BaCu2GeO4 (space group I222) by hybrid DFT (HSE06) -> volume of the conventional unit cell (Z = 2) 232.8 Å³
HfS2 (space group I4_1/amd) by DFT-PBE -> volume of the conventional unit cell 286.2 Å³, number of atoms in the cell 12
YCo2B2 (space group I4/mmm) by PET-OMat-S (machine-learned potential) -> cell volume 118.6 Å³, number of atoms in the cell 10, volume per atom 11.86 Å³
NiSn (space group P6_3/mmc) by hybrid DFT (HSE06) -> conventional cell volume (Z = 2) 67.53 Å³, volume per atom 16.88 Å³
Y3AlC3 (space group Pnma) by DFT (r2SCAN) -> volume of the unit cell 438.8 Å³, number of atoms in the cell 28, volume per atom 15.67 Å³
Br2Cl4InSr2Tl (space group P1) by DFT (r2SCAN) -> volume of the unit cell 354.1 Å³, number of atoms in the cell 10, volume per atom 35.41 Å³
MnO3Te (space group R-3) by r2SCAN+U -> volume of the unit cell (hexagonal axes, 30 atoms) 488.1 Å³
InTe (space group P63/mmc) by optPBE-vdW -> volume of the conventional unit cell 128.7 Å³, number of formula units Z 2
HfSiTa (space group P4/nmm) by MS2 -> cell volume (Z = 2) 104.8 Å³
AlBTi2 (space group P6_3/mmc) by DFT (r2SCAN) -> cell volume 120.2 Å³, number of atoms in the cell 8
I6Li2Te (space group R-3) by r2SCAN+D4 -> cell volume (hexagonal axes, 27 atoms) 960.4 Å³
BaI2 (space group P-3m1) by DFT (r2SCAN) -> unit cell volume (3 atoms) 164.4 Å³